Simulation summary

Task: estimate the PET-MAD-S 1.6 (machine-learned potential) result for the Hf-Ta-Bi compound Hf₂Ta₃Bi₄ (#8).
Answer: bulk modulus 73 GPa

Q: What does DFT-r2SCAN give for the U-Co-Sn compound UCoSn (#189)?
A: The bulk modulus is 108 GPa.

Task: estimate the DFT-r2SCAN result for PdZn3 (Pmmn).
Answer: bulk modulus 130 GPa

Task: estimate the DFT-PBEsol result for chromium indium gallium oxide (Cr₂InGaO₆) (#6).
Answer: bulk modulus 177 GPa

Task: estimate the DFT-r2SCAN result for titanium vanadium oxide (TiVO₄) (#65).
Answer: bulk modulus 251 GPa

Q: What does DFT-r2SCAN give for Ca2MgMoO6 (P21/c)?
A: The bulk modulus is 149 GPa.

Task: estimate the DFT-r2SCAN result for barium ruthenium oxide (Ba₇Ru₂O₁₂) (#18).
Answer: bulk modulus 72 GPa

Task: estimate the BEEF-vdW result for BiSb (bismuth antimonide) (#160).
Answer: bulk modulus 26 GPa

Task: estimate the DFT-r2SCAN result for the Y-Mg-Bi compound Y₆Mg₂₃Bi (#225).
Answer: bulk modulus 44 GPa

Q: What does r2SCAN+rVV10 give for RbTh2Se6 (Immm)?
A: The bulk modulus is 44 GPa.

Q: What does PET-OMat-S (machine-learned potential) give for zinc hafnium nitride (ZnHfN₂) (#122)?
A: The bulk modulus is 137 GPa.

Q: What does DFT-r2SCAN give for ZrTiC (R3m)?
A: The bulk modulus is 131 GPa.

Task: estimate the r2SCAN+U result for CrUO₄ (chromium uranate) (#60).
Answer: bulk modulus 194 GPa

Task: estimate the DFT-r2SCAN result for strontium gallium silicide (Sr₅Ga₅Si) (#187).
Answer: bulk modulus 41 GPa

Q: What does PET-OMat-S (machine-learned potential) give for the Ba-Au-Sn compound BaAuSn (#44)?
A: The bulk modulus is 41 GPa.

Task: estimate the DFT-PBEsol result for lutetium copper phosphide (LuCu₃P₂) (#164).
Answer: bulk modulus 131 GPa

Task: estimate the DFT-r2SCAN result for Y5Cd4Al (P4/mmm).
Answer: bulk modulus 62 GPa

Task: estimate the DFT-r2SCAN result for Ba3In2O5Cl2 (I4/mmm).
Answer: bulk modulus 73 GPa

Task: estimate the DFT-r2SCAN result for cubic erbium trihydride.
Answer: bulk modulus 107 GPa
When it is measured, the bulk modulus is 81 GPa (fcc metal sublattice, high-pressure phase, extrapolated to zero pressure, pressure derivative fixed at 4, equation of state fit).

Q: What does r2SCAN+rVV10 give for Au1 Po1 Rb1 (#51)?
A: The bulk modulus is 19 GPa.

Task: estimate the r2SCAN+rVV10 result for C6H8MnO4S2 (P21212).
Answer: bulk modulus 24 GPa

Q: What does DFT-r2SCAN give for Ge1 Ir1 Ru2 Si1 Ta1 Ti1 (#9)?
A: The bulk modulus is 230 GPa.

Q: What does DFT-r2SCAN give for the Sc-Zr-Al compound Sc₃Zr₂Al (#65)?
A: The bulk modulus is 74 GPa.

Q: What does MACE-MPA-0 (machine-learned potential) give for Zn2InNO2 (Cmc21)?
A: The bulk modulus is 104 GPa.

Task: estimate the DFT-r2SCAN result for GaAsO₄ (gallium orthoarsenate) (#20).
Answer: bulk modulus 19 GPa

Task: estimate the DFT-r2SCAN result for FeRu4Al3 (P4/mmm).
Answer: bulk modulus 226 GPa

Q: What does r2SCAN+rVV10 give for As3 La4 Te1 (#47)?
A: The bulk modulus is 70 GPa.

Q: What does RPBE, Reuss's bound, as under hydrostatic pressure give for InVO4 (Cmcm)?
A: The bulk modulus is 70 GPa.
As measured, it has a bulk modulus of 69 GPa (CrVO4-type).

Task: estimate the r2SCAN+rVV10 result for ZnAs2 (I41/amd).
Answer: bulk modulus 67 GPa
As measured, ZnAs2 (P21/c) has a bulk modulus of 56 GPa.

Q: What does DFT-r2SCAN give for gallium chromium oxide (Ga₂Cr₃O₁₂) (#148)?
A: The bulk modulus is 33 GPa.

Q: What does r2SCAN+rVV10 give for In2V3Cl8 (R-3m)?
A: The bulk modulus is 15 GPa.

Task: estimate the HSEsol result for As2 La3 P1 (#164).
Answer: bulk modulus 76 GPa